crystal, symmetry, case, theory, remark, result
Co₂ZrY, Amm2, -, DFT-r2SCAN, -, magnetization M 0.00 μB/atom
Sr₂H₃I, P-3m1, -, DFT-r2SCAN, -, "pressure coefficient of the band gap dE_g/dP 31.1 meV/GPa; calculated band gap volume deformation potential -1.08 eV; calculated direct band gap deformation potential ∂Eg,dir/∂ln V 0.28 eV; bulk modulus 34.7 GPa"
W₃Gd₂Ba₆O₁₈, R-3, -, DFT-HSE06, -, calculated energy gap 4.13 eV
Bi2SbTe3, P-3m1, -, rev-vdW-DF2, -, volumetric mass density 7.48 g/cm^3; energy relative to the most stable decomposition products 6 meV per atom; density of states at the Fermi level 0.02 per eV per atom
InLaS₃, Pnma, T = 600 K, DFT-r2SCAN, -, 50% quantile of the κL-weighted phonon frequency distribution for a 100 nm grain size 52 cm⁻¹; 90% quantile of the κL-weighted phonon frequency distribution for a 100 nm grain size 153 cm⁻¹
Pt(111)/CeO₂(111) (fluorite structure), -, -, r2SCAN+rVV10, -, equilibrium interfacial distance d0 2.05 Å
(100)-oriented AlZnLa surface, Pnma, film thickness 11.5 Å, DFT-r2SCAN, -, work function Φ 4.10 eV
FeCoNi2B4, Pm, +1.5% uniaxial strain along [100], DFT-PBEsol, -, cell volume per atom 7.7 Å³/atom
amorphous Sn58In19Si13Ga10 oxide, -, -, r2SCAN+rVV10, a learned potential made the glass, gravimetric density 5.934 g/cm^3; Young's modulus of elasticity 116.155 GPa; mean cation coordination number 5.473; average bond length 2.025 Å; energy of formation -1.930 eV/atom
La4Ag2As4SO, Cm, -, DFT-PBEsol, -, formation energy from the elements -1.43 eV/atom
RuMgBi₂O₆, P2₁/c, -, r2SCAN shifted to the HSE06 gap, -, calculated onset–gap separation (E_onset − E_gap) 0.10 eV; direct absorption edge (α = 10 μm⁻¹) 2.31 eV; direct absorption coefficient at 589 nm 0.00 per μm; theoretical maximum power conversion efficiency of a 0.5 μm thick solar cell from direct absorption 17.1 %
AuPdMg₂, P4/mmm, -, DFT-r2SCAN, -, formation energy from the elements -0.67 eV/atom
CdCa₂O₃, Immm, -, DFT (LDA), -, softest optical mode frequency at q = 0 (negative if unstable) -194.5 cm⁻¹
Pb2Bi2S5, -, "sheet, two layers, turned 180°, S over S", DFT-HSE06, -, calculated energy gap 1.40 eV
Zr₃O, P6₃22, -, WC, -, calculated energy gap 0.00 eV
ordered Hf₀.₇₅Ti₀.₂₅O₂, P-1, "N_O, on the 2i (0.04, 0.03, 0.62) site", r2SCAN with HSE06 band edges, further charges may be stable, zero-phonon transition energy for electron capture by the q = 0 defect 3.17 eV; E_rel (e⁻ capture at q = 0) 1.20 eV; average phonon energy for electron capture in charge state 0 59 meV; lower bound on the Huang–Rhys factor S for electron capture in charge state 0 20.2; PL peak position for radiative electron capture by the 0 charge state 1.97 eV